{"formula": "LaCeSc2O6", "sg": "Pmc2_1, orthorhombic", "xc": "r2SCAN+U", "cell volume V [Å³]": 264.8, "number of formula units Z": 2}
{"formula": "Hf2Ni2GaSb", "sg": "I-42d, tetragonal", "xc": "DFT-HSE06", "unit cell volume [Å³]": 419.7, "number of atoms in the cell": 24}
{"formula": "Hg2Te", "sg": "P3m1, trigonal", "xc": "r2SCAN+rVV10", "unit-cell volume (Z = 26) [Å³]": 2470}
{"formula": "LiNbO3-type zinc metatitanate", "xc": "rigid-ion Morse (force field)", "volume of the conventional unit cell (hexagonal axes, 30 atoms) [Å³]": 303.4, "volume per atom [Å³]": 10.11}
{"formula": "BaAg2SnS4", "sg": "I222", "xc": "DFT-r2SCAN", "unit cell volume (Z = 2) [Å³]": 406.4, "volume per atom [Å³]": 25.40}
{"formula": "V3OF11", "sg": "Pc", "xc": "r2SCAN+U+rVV10", "unit cell volume [Å³]": 363.0, "number of formula units Z": 2}
{"formula": "TiIrRhGa", "sg": "I-4m2, tetragonal", "xc": "DFT-r2SCAN", "volume of the conventional unit cell [Å³]": 113.4, "number of formula units Z": 2}
{"formula": "BeZnSi2As4", "sg": "I-4, tetragonal", "xc": "r2SCANh", "unit cell volume (Z = 2) [Å³]": 321.4}
{"formula": "Zr5BeSn3", "sg": "P6_3/mcm, hexagonal", "xc": "DFT-r2SCAN", "unit cell volume [Å³]": 374.6, "number of atoms in the cell": 18}
{"formula": "vacancy-ordered double perovskite cesium hexabromostannate", "xc": "DFT-PBEsol", "cell volume [Å³]": 1262, "number of formula units Z": 4}
{"formula": "BaLaGaO4", "sg": "P2_12_12_1, orthorhombic", "xc": "DFT-r2SCAN", "volume of the unit cell (28 atoms) [Å³]": 430.1}
{"formula": "PbGe", "sg": "F-43m, cubic", "xc": "PET-MAD-S 1.6 (machine-learned potential)", "volume of the unit cell [Å³]": 258.2, "number of atoms in the cell": 8}
{"formula": "Mg4TaNbN6", "sg": "C2, monoclinic", "xc": "optB88-vdW", "cell volume V [Å³]": 254.9, "number of formula units Z": 2}
{"formula": "Zn3Lu4Ga", "sg": "P4/mmm, tetragonal", "xc": "DFT-r2SCAN", "cell volume V (Z = 1) [Å³]": 166.7, "volume per atom [Å³]": 20.84}
{"formula": "C12H8FN3", "sg": "P-1, triclinic", "xc": "r2SCAN+rVV10", "cell volume [Å³]": 451.2, "number of formula units Z": 2}
{"formula": "ZrWN2", "sg": "P-3m1, trigonal", "xc": "DFT-PBEsol", "unit cell volume [Å³]": 43.55, "number of atoms in the cell": 4, "volume per atom [Å³]": 10.89}
{"formula": "HfPt2S6", "sg": "P-31m", "xc": "PBE+D3(BJ)", "cell volume V [Å³]": 181.9, "number of atoms in the cell": 9}
{"formula": "Li3LuAs2", "sg": "P-3m1, trigonal", "xc": "PET-MAD-S 1.6 (machine-learned potential)", "cell volume (Z = 1) [Å³]": 100.2}
{"formula": "Cs2CuNbTe4", "sg": "Fddd, orthorhombic", "xc": "r2SCAN+rVV10", "unit-cell volume (64 atoms) [Å³]": 2485, "volume per atom [Å³]": 38.83}
{"formula": "ScCu2", "sg": "I4/mmm", "xc": "DFT-r2SCAN", "conventional cell volume (6 atoms) [Å³]": 88.98}
{"formula": "Gd3Ir2In4", "sg": "P-6, hexagonal", "xc": "DFT-r2SCAN", "volume of the unit cell (Z = 1) [Å³]": 206.5}
{"formula": "InAlSSe", "sg": "Pm, monoclinic", "xc": "r2SCAN+D3(BJ)", "cell volume V [Å³]": 205.0, "number of formula units Z": 2}
{"formula": "Hg3S2Te", "sg": "P6_3mc, hexagonal", "xc": "Stillinger-Weber (force field)", "cell volume V [Å³]": 331.0, "number of atoms in the cell": 12, "volume per atom [Å³]": 27.59}
{"formula": "TiNbSi4", "sg": "F222, orthorhombic", "xc": "DFT-PBE", "unit-cell volume [Å³]": 347.0, "number of formula units Z": 4}
{"formula": "TiMo3Si2C6", "sg": "P3m1, trigonal", "xc": "DFT-PBEsol", "unit cell volume (Z = 1) [Å³]": 142.1}
{"formula": "InBiS2", "sg": "R-3m", "xc": "mBEEF", "volume of the conventional unit cell (hexagonal axes) [Å³]": 320.5, "number of atoms in the cell": 12, "volume per atom [Å³]": 26.71}
{"formula": "Al4As3Sb", "sg": "Amm2, orthorhombic", "xc": "DFT-r2SCAN", "unit cell volume [Å³]": 391.8, "number of formula units Z": 2}
{"formula": "Ta3Ti3Ge2Si", "sg": "P-62m, hexagonal", "xc": "DFT-r2SCAN", "unit cell volume (9 atoms) [Å³]": 144.3}
{"formula": "HgAs2O6", "sg": "P-31m, trigonal", "xc": "PET-OMat-S (machine-learned potential)", "cell volume (9 atoms) [Å³]": 108.7}
{"formula": "W5Mo2", "sg": "Fmmm", "xc": "DFT-PBEsol", "unit-cell volume (Z = 4) [Å³]": 436.5}
{"formula": "beta-erbium dihydride", "sg": "Fm-3m, cubic", "xc": "SevenNet-0 (machine-learned potential)", "cell volume [Å³]": 135.0, "number of formula units Z": 4}
{"formula": "Ti4NbCo", "sg": "P4/mmm", "xc": "DFT-r2SCAN", "conventional cell volume [Å³]": 96.15, "number of atoms in the cell": 6}